[r2SCAN meta-GGA] trigonal ZrNb2Mo3N6 [P3m1]: unit cell volume = 127.6 Å³, number of formula units Z = 1
[r2SCAN meta-GGA] tetragonal NiZnAl4 [I4_1/amd]: unit cell volume = 383.5 Å³, number of atoms in the cell = 24, volume per atom = 15.98 Å³
[r2SCAN meta-GGA] orthorhombic In2HfO5 [Pnma]: unit cell volume (Z = 4) = 409.6 Å³
[HSE06 hybrid DFT] LaAg2AlS4 [I222]: unit cell volume = 348.6 Å³, number of formula units Z = 2
[r2SCAN meta-GGA] trigonal SrHfTeO6 [P-31c]: unit cell volume = 265.3 Å³, number of atoms in the cell = 18
[r2SCAN meta-GGA] LaBS3 [Pna21]: unit cell volume = 425.8 Å³, number of atoms in the cell = 20
[DFT (PBE)] rhombohedral Y3Mn3Te8 [R-3m]: unit cell volume (hexagonal axes, Z = 3) = 1375 Å³
[optB88-vdW] tetragonal Li3NbO4 [I4/mmm]: unit cell volume (Z = 2) = 146.1 Å³, volume per atom = 9.130 Å³
[r2SCAN meta-GGA] orthorhombic MgTi3O [Cmcm]: unit cell volume = 296.8 Å³, number of formula units Z = 4
[r2SCAN meta-GGA] gamma′-Fe4N [Pm-3m]: unit cell volume = 54.50 Å³, number of formula units Z = 1
[HSE03] monoclinic K4ThSe4 [C2/m]: unit cell volume = 674.6 Å³, number of formula units Z = 2
[r2SCAN+rVV10] tetragonal Eu4As2O [I4/mmm]: unit cell volume (14 atoms) = 351.1 Å³, volume per atom = 25.08 Å³
[DFT (PBEsol)] rhombohedral PdAl [R-3m]: unit cell volume (hexagonal axes, Z = 3) = 84.56 Å³
[DFT (PBEsol)] rhombohedral Cd3HgS3Te [R3m]: unit cell volume (hexagonal axes) = 648.6 Å³, number of formula units Z = 3, volume per atom = 27.03 Å³
[rVV10] rhombohedral LuFe2O4 [R-3m]: unit cell volume (hexagonal axes, Z = 3) = 260.4 Å³, volume per atom = 12.40 Å³
[r2SCAN+U] hexagonal MnTi3O8 [P6_3mc]: unit cell volume (Z = 2) = 263.8 Å³, volume per atom = 10.99 Å³